Simulation summary

SrCa$_{2}$IrO$_{6}$ in P2$_{1}$/c, no. 14 by r2SCAN → electron band mass 6.60 m₀
Cu2HgSiSe2S2 in C2 by r2SCAN → electron band mass 0.14 m₀
Ba$_{4}$Mn$_{3}$PuO$_{12}$ in C2/m, no. 12 by r2SCAN+U → electron band mass 12.00 m₀
NaSbP$_{2}$S$_{6}$ in P2$_{1}$/c, no. 14 by r2SCAN → electron band mass 1.20 m₀
lanthanum vanadate in I4$_{1}$/a, no. 88 by r2SCAN → electron band mass 3.50 m₀
Na$_{2}$ZnAsH in P2$_{1}$/m, no. 11 by r2SCAN → electron band mass 0.30 m₀
CaSnF$_{6}$ in R$\bar{3}$, no. 148 by r2SCAN → electron band mass 0.76 m₀
Sc4InN5 in Immm by r2SCAN+D3(BJ) → electron band mass 0.34 m₀
Li$_{2}$BaTiS$_{4}$ in I$\bar{4}$2m, no. 121 by r2SCAN → electron band mass 3.00 m₀
BaBe$_{8}$As$_{6}$ in R$\bar{3}$, no. 148 by r2SCAN → electron band mass 0.59 m₀
Li$_{2}$TaNbO$_{6}$ in Amm2, no. 38 by r2SCAN (remark: doubtful) → electron band mass 3.05 m₀
CaFe$_{4}$(PO$_{4}$)$_{4}$ in P$\bar{1}$, no. 2 by r2SCAN+U → electron band mass 44.00 m₀
Cs$_{2}$VI$_{4}$Br$_{2}$ in P$\bar{1}$, no. 2 by r2SCAN+U+rVV10 → electron band mass 3.60 m₀
Sr2RuSbO6 in P2_1/c, no. 14 by r2SCAN → electron band mass 5.50 m₀
CaMg5Se6 in C2/m by r2SCAN-L → electron band mass 0.37 m₀
Zn$_{3}$Al$_{2}$Se$_{6}$ in R3, no. 146 by v2-sregTM → electron band mass 0.17 m₀
C$_{13}$H$_{9}$FN$_{4}$O$_{4}$ in P$\bar{1}$, no. 2 by r2SCAN+rVV10 → electron band mass 8.50 m₀
RbKTe in Pnma by r2SCAN+rVV10 → electron band mass 0.27 m₀
Au2ScO4 in C2/c by r2SCAN → electron band mass 3.20 m₀
Sc7Cl10 in C2/m by r2SCAN → electron band mass 16.00 m₀
Rb$_{2}$LiVCl$_{6}$ in C2/m, no. 12 by r2SCAN+U → electron band mass 18.00 m₀
monoclinic potassium hexabromotellurate by r2SCAN+rVV10 → electron band mass 0.78 m₀
indium disilicate in P2$_{1}$/m, no. 11 by optB88-vdW → electron band mass 0.33 m₀
Ca$_{2}$Sn$_{4}$Se$_{3}$S$_{3}$ in P2/c, no. 13, 2/2 superlattice by r2SCAN → electron band mass 0.21 m₀
C$_{19}$H$_{17}$NS$_{2}$ in P$\bar{1}$, no. 2 by r2SCAN+rVV10 → electron band mass 3.30 m₀
CaSiP$_{2}$ in P4$_{1}$2$_{1}$2, no. 92 by r2SCAN → electron band mass 0.40 m₀
Gd$_{2}$Cu(SeO$_{3}$)$_{4}$ in P2$_{1}$/c, no. 14 by r2SCAN → electron band mass 7.10 m₀
BaHf(AsO$_{4}$)$_{2}$ in C2/m, no. 12 by r2SCAN → electron band mass 0.72 m₀
orthorhombic lanthanum scandate by r2SCAN → electron band mass 1.50 m₀
Ho$_{2}$Be$_{2}$GeO$_{7}$ melilite by r2SCAN → electron band mass 0.50 m₀
tetragonal strontium hafnate in I4/mcm, no. 140, uniaxially strained by -1.5% along [110] by PBEsol → electron band mass 0.64 m₀
BaTaN$_{3}$ in Cmcm, no. 63 by HSE06 (remark: doubtful) → electron band mass 0.52 m₀